First-principles data

With r2SCAN+rVV10, we obtain for K2AgIrBr6 in No. 148 an electron DOS effective mass of 1.4 m_0, an effective DOS Nc (T = 300 K) of 4.2e+19 cm^-3, an energy offset of the second conduction band from the first of 1.40 eV, a valence-band hole effective mass of 2.3 m_0, a mdh* of 4.5 m_0 and a valence band effective density of states Nv at 300 K of 2.4e+20 cm^-3.

Calculations on SrCa2ZnF8 in No. 10 with DFT (r2SCAN) yield an electron DOS effective mass of 0.62 m_0, an effective DOS Nc (T = 300 K) of 1.2e+19 cm^-3, an energy offset of the second conduction band from the first of 2.09 eV, a valence-band hole effective mass of 29 m_0, a mdh* of 19 m_0 and a valence band effective density of states Nv at 300 K of 2.1e+21 cm^-3.

Calculations on C20H14SSe in No. 2 with r2SCAN+rVV10 yield an electron DOS effective mass of 11 m_0, an effective DOS Nc (T = 300 K) of 9.2e+20 cm^-3, an energy offset of the second conduction band from the first of 0.05 eV, a valence-band hole effective mass of 7.9 m_0, a mdh* of 12 m_0 and a valence band effective density of states Nv at 300 K of 1.1e+21 cm^-3.

With r2SCAN+rVV10, we obtain for γ-NaAsSe2 an electron DOS effective mass of 1.0 m_0, an effective DOS Nc (T = 300 K) of 2.7e+19 cm^-3, an energy offset of the second conduction band from the first of 0.07 eV, a valence-band hole effective mass of 2.5 m_0, a mdh* of 2.2 m_0 and a valence band effective density of states Nv at 300 K of 8.4e+19 cm^-3.